At the r²SCAN+D3(BJ) level, a two-dimensional crystal of Al1 Ga1 S1 Se1 (bilayer, parallel stacking, Se over Se) shows an interlayer binding energy of the bilayer of 0.244 J m-2.
At the r²SCAN+rVV10 level, a two-dimensional crystal of Ge1 Sn1 Te2 (bilayer, one layer rotated by 180°, Sn over deeper-lying Te) shows an interlayer binding energy of the bilayer of 0.330 J m-2.
According to LDA, a two-dimensional crystal of P1 Si1 (bilayer, 180° twist, P above a hollow site) has an interlayer binding energy of the bilayer of 0.170 J m-2.
At the PET-OMat-S+D3(BJ) (machine-learned potential) level, a sheet of SnHgSe2 (two layers, parallel, Se over Se) shows an interlayer binding energy of the bilayer of 0.202 J m-2.
According to r²SCAN+D3(BJ), a two-dimensional crystal of H2 S2 Sr1 (bilayer, parallel stacking, H over S) has an interlayer binding energy of the bilayer of 0.236 J m-2.